We ran r2SCAN on CaFe₆Ga₆ [Immm] and found that its max. atomic-sphere spin moment ms is 2.51 μ_B and its total energy of the lowest non-AM ordering minus that of the lowest AM ordering is -99 meV per magnetic atom.

We ran r2SCAN on the (001) Y₂Co₂Cu surface [Immm] (outermost layer Y, subsurface Co₂Cu) and found that its local magnetic moment of the topmost Co atoms is 1.55 μ_B.

We ran r2SCAN+U on β-sodium titanium pyrophosphate and found that its C11 is 144 GPa, its C12 is 44.7 GPa, its C13 is 57.6 GPa, its C22 is 86.5 GPa, its C23 is 49.7 GPa and its C33 is 146 GPa.

When holes in double perovskite Sr₂YSbO₆ is calculated with r2SCAN with spin–orbit coupling (remark: The holes are so heavy that they may hop rather than move in bands, which the calculation assumes), the Seebeck coefficient (1e+18 cm⁻³ doping, 600 K) is 868 μV/K, the Seebeck coefficient (1e+19 cm⁻³ doping, 600 K) is 670 μV/K, the Seebeck coefficient (1e+20 cm⁻³ doping, 600 K) is 472 μV/K and the Seebeck coefficient (1e+21 cm⁻³ doping, 600 K) is 274 μV/K.

When WNi₂ [C2/m] is calculated with HSE06 (remark: without LO-TO splitting), the top zone-centre optical mode is 253 cm^-1.

We ran r2SCAN on Zn substituting for Pd in PdNi2Sn [P4/mmm] (1 in 8) and found that its substitutional energy is 0.23 eV.

When Y₃CuSiS₇ [P6₃] is calculated with r2SCAN, the m* of holes parallel to the (001) plane is 1.2 m₀ and the c-axis hole effective mass is 4.3 m₀.

We ran r2SCAN on I substituting for Se (next to 4 Cd) in Cd2ZnS2Se [R3] (1 in 4) and found that its unit cell dimension a is 7.148 Å, its length of lattice vector c is 20.48 Å, its mean distance between the dopant and its 4 nearest neighbours is 2.972 Å and its change in average atomic volume is 3.399 %.